With SCAN+rVV10, we obtain for the (110) surface of Mg-Y-Sc compound MgY2Sc (space group P4mm, tetragonal) (14.9 Å film) (remark: doubtful: it includes the strain energy of another functional's geometry) a surface energy of 1.13 J/m2.

With r2SCAN meta-GGA, we obtain for Na6ZnSi2 (space group C2/m) an energy above hull of 15 meV/atom, a cohesive energy of 1.96 eV/atom and a density of 1.97 g/cm³.

Calculations on Sr5O4 (strontium oxide) (space group I4/m, tetragonal) with r2SCAN shifted to the HSE06 gap yield a refractive index at long wavelengths of 2.30, an electronic permittivity of 5.31, a refractive index at 589 nm of 2.74, a birefringence at long wavelengths of 0.171, a birefringence at 589 nm of 1.892 and an onset of direct absorption at 1 per μm of 1.46 eV.

Calculations on cubic PrCd(100) grown on tetragonal ZrO2(100) with r2SCAN+rVV10 yield a shortest distance across of 2.44 Å and an interface dipole of 0.71 eV.

Calculations on orthorhombic Cu3Al(001) grown on TiSi2(010) [Fddd] with r2SCAN+rVV10 yield a work of separation of 3.32 J/m², a shortest distance across of 2.26 Å and a contact potential of 0.0741 eV.

Calculations on scheelite LaNbO4 with HSE06 hybrid DFT yield a magnetic moment of 0.00 μB/atom.

Calculations on AgIrS2 (space group P21/m) (at 300 K) with r2SCAN meta-GGA yield a cubic forces at classical thermal displacements percent of harmonic of 14, a four phonon percent of heat carrying phonons scattering of 23 and a tunnelling percent of conductivity of 1.

Calculations on Sn2Si3 (space group Imm2) with DFT-LDA (remark: doubtful: it includes the strain energy of another functional's geometry) yield a formation energy of 0.15 eV/atom.